Simulation summary

r²SCAN run on Ca13Pt2 [P-1, no. 2] finished: volume of the conventional unit cell = 581.4 Å³, number of formula units Z = 1, volume per atom = 38.76 Å³
PET-OMat-S (machine-learned potential) run on Rb2Ag2HfTe4 [C222, no. 21] finished: volume of the conventional unit cell (18 atoms) = 657.3 Å³